Formula	Space group	Method	Remark	Result
SnGeSe₄	I-4	MS2	-	cell volume 363.7 Å³; number of formula units Z 2
SbPSe	P4/nmm	DFT-PBEsol	-	unit cell volume (6 atoms) 129.4 Å³
GaPtLaH₂	P6₃/mmc	DFT (r2SCAN)	-	unit-cell volume 145.6 Å³; number of atoms in the cell 10; volume per atom 14.56 Å³
PdNi₅Ti₂	C222	EAM (force field)	-	unit cell volume (16 atoms) 208.3 Å³
ZrGe₂N₄	R-3m	DFT (r2SCAN)	-	volume of the unit cell (hexagonal axes, Z = 3) 256.6 Å³
Ga₄Au₃Ca₂	Cmce	DFT (r2SCAN)	-	volume of the conventional unit cell (36 atoms) 708.1 Å³
Be₂IrB₂	P4/nmm	DFT (r2SCAN)	-	volume of the conventional unit cell 88.60 Å³; number of formula units Z 2; volume per atom 8.860 Å³
ZnPt₅	P4/mmm	hybrid DFT (HSE06)	-	volume of the conventional unit cell 89.10 Å³; number of atoms in the cell 6
InOCl (indium oxychloride)	Pmmn	vdW-DF3-opt2	-	unit cell volume 117.5 Å³; number of atoms in the cell 6
Cu₄AuAg	C2/m	EAM (force field)	-	unit cell volume 332.8 Å³; number of formula units Z 4; volume per atom 13.87 Å³
ReMoSe₄	P-6m2	PBE+D3(BJ)	-	unit cell volume 116.5 Å³; number of formula units Z 1
Pd₄Sr₃Si₂	C2/m	DFT (r2SCAN)	-	unit cell volume 403.6 Å³; number of formula units Z 2
Sn₂Cu₂Pr	P4/nmm	DFT-PBEsol	-	cell volume V 203.8 Å³; number of atoms in the cell 10
berndtite (tin(IV) sulfide)	P-3m1	PBE+D3(BJ)	-	unit-cell volume 67.36 Å³; number of atoms in the cell 3; volume per atom 22.45 Å³
Al3As2Sb	C2221	DFT-PBE	-	volume of the conventional unit cell 614.9 Å³; number of atoms in the cell 24
Hg₄As₅P₃	P1	DFT-PBEsol	-	unit cell volume (12 atoms) 304.6 Å³
GeSi₃C₄	Amm2	DFT-PBEsol	-	unit-cell volume 171.6 Å³; number of atoms in the cell 16; volume per atom 10.72 Å³
hexagonal gadolinia	P-3m1	PET-OMat-S+D3(BJ) (machine-learned potential)	-	conventional cell volume (Z = 1) 70.59 Å³
cubic SnTiO3	Pm-3m	DFT (r2SCAN)	-	conventional cell volume 60.01 Å³; number of atoms in the cell 5
TaZr₂C₃	Immm	DFT-PBEsol	-	cell volume V 144.5 Å³; number of formula units Z 2; volume per atom 12.04 Å³
CdI2-type hafnium ditelluride	-	r2SCAN0	-	volume of the conventional unit cell (Z = 1) 97.89 Å³; volume per atom 32.63 Å³
AlTe (aluminum monotelluride)	Fm-3m	DFT-PBEsol	-	unit cell volume 194.3 Å³; number of atoms in the cell 8
GaSb₄P₂As₃	Imm2	DFT (r2SCAN)	-	cell volume V 558.2 Å³; number of atoms in the cell 20
InGaN₂	P3m1	DFT (LDA)	-	unit cell volume 52.71 Å³; number of atoms in the cell 4
Co₄V₄Si₃Ge	P-43m	DFT (LDA)	-	unit cell volume (12 atoms) 152.6 Å³
ScHfS	P4/nmm	SevenNet-0 (machine-learned potential)	-	unit-cell volume 115.7 Å³; number of formula units Z 2
AgNa₂I₄	C2/m	DFT (r2SCAN)	-	unit cell volume 1025 Å³; number of formula units Z 4
Mg₅La	F-43m	DFT-PBEsol	-	cell volume V (24 atoms) 611.7 Å³
MoCr₂Li₃O₆	C2/m	DFT (r2SCAN)	doubtful	unit cell volume 216.9 Å³; number of atoms in the cell 24
CrMgN₂	I-42d	r2SCAN+rVV10	-	cell volume (Z = 4) 185.4 Å³
HfNaKS₃	C2/m	DFT (r2SCAN)	-	volume of the unit cell 550.8 Å³; number of formula units Z 4; volume per atom 22.95 Å³
InVO4	Cmcm	MACE-MPA-0 (machine-learned potential)	-	conventional cell volume (24 atoms) 346.8 Å³